Calculated properties

- HfTiCu [P4/nmm]: DFT-r2SCAN cell volume (Z = 2) 101.0 Å³, volume per atom 16.83 Å³
- Mg2GeO4 [Pbam]: MACE-MPA-0+D3(BJ) (machine-learned potential) unit cell volume 138.0 Å³, number of atoms in the cell 14
- ordered Sn0.5Ge0.5 [Imm2, orthorhombic]: SevenNet-l3i5 (machine-learned potential) cell volume 472.5 Å³, number of atoms in the cell 16
- CaMn3Pt4O12 [Im-3, cubic]: DFT-r2SCAN cell volume (Z = 2) 446.0 Å³, volume per atom 11.15 Å³
- omeiite (OsAs2) [Pnnm, orthorhombic]: RPBE cell volume V (Z = 2) 108.8 Å³
- V7Mn [I4/mmm]: DFT-r2SCAN volume of the conventional unit cell 204.7 Å³, number of formula units Z 2
- Cu4Zn3Ga2 [R-3m]: DFT-r2SCAN unit-cell volume (hexagonal axes) 368.0 Å³, number of formula units Z 3, volume per atom 13.63 Å³
- Ac2NOBr [I-4m2]: DFT-PBEsol unit cell volume 241.6 Å³, number of formula units Z 2, volume per atom 24.16 Å³
- Pr2Te4O11 [C2/c, monoclinic]: SCAN conventional cell volume (Z = 4) 1055 Å³
- brownmillerite-type Sr2In2O5: SevenNet-l3i5 (machine-learned potential) unit-cell volume 581.9 Å³, number of atoms in the cell 36
- Co2CuAl3 [P3m1, trigonal]: EAM (force field) unit cell volume 83.89 Å³, number of atoms in the cell 6
- Mg [Cmcm, orthorhombic]: DFT-PBEsol conventional cell volume 89.98 Å³, number of atoms in the cell 4, volume per atom 22.49 Å³
- Ag4SnSe5 [P21/c]: r2SCAN+rVV10 conventional cell volume (Z = 4) 946.4 Å³
- Ag2Al2SeS3 [C2, monoclinic]: DFT-r2SCAN volume of the unit cell 352.2 Å³, number of formula units Z 2
- Y3Rh9Si2Sb3 [P-62m, hexagonal]: DFT-r2SCAN unit cell volume (17 atoms) 288.8 Å³
- LaIr3Ni2 [P6/mmm, hexagonal]: DFT-r2SCAN unit cell volume (6 atoms) 97.48 Å³
- CaAgZn2Al2 [P-3m1]: DFT-r2SCAN volume of the unit cell (Z = 1) 114.6 Å³, volume per atom 19.10 Å³
- Ti2PtPdGa2 [P-6m2]: PET-OMAD-S (machine-learned potential) cell volume 89.09 Å³, number of formula units Z 1
- Ac6MgGe2S14 [P3, trigonal]: r2SCAN+rVV10 conventional cell volume (Z = 1) 584.4 Å³
- ordered TiSi0.5Ge0.5 [Pmmm, orthorhombic]: DFT-r2SCAN volume of the conventional unit cell (4 atoms) 61.14 Å³, volume per atom 15.28 Å³
- HfTaTi2N4 [Pmm2]: DFT-PBEsol unit cell volume 81.11 Å³, number of atoms in the cell 8
- half-Heusler YNiBi [F-43m]: WC volume of the unit cell (12 atoms) 261.4 Å³
- alpha-MnSO4: DFT-PBE conventional cell volume (Z = 4) 302.6 Å³
- Cu2ZnPbS2Se2 [Fmm2]: r2SCAN+SOC cell volume (32 atoms) 709.0 Å³
- CdVO3 [I4/mcm]: DFT-r2SCAN unit cell volume 213.0 Å³, number of formula units Z 4
- LuNbO3 [P-1]: DFT-r2SCAN volume of the conventional unit cell 246.6 Å³, number of formula units Z 4, volume per atom 12.33 Å³
- InGaSn2 [P4/mmm]: DFT-r2SCAN unit cell volume (4 atoms) 100.2 Å³, volume per atom 25.05 Å³
- Cu2MgSnS4 [I-4, tetragonal]: DFT-PBE conventional cell volume (Z = 2) 338.5 Å³
- CsRu2As2 [I4/mmm, tetragonal]: DFT-r2SCAN unit-cell volume 243.4 Å³, number of atoms in the cell 10, volume per atom 24.34 Å³
- Mo6AlGe [Pm-3, cubic]: r2SCAN+rVV10 volume of the unit cell (Z = 1) 119.7 Å³
- LuCoBeSi [Cmc21, orthorhombic]: DFT-r2SCAN unit cell volume (Z = 4) 229.6 Å³
- Ti2MoNi [Cmmm]: EAM (force field) cell volume V (8 atoms) 124.0 Å³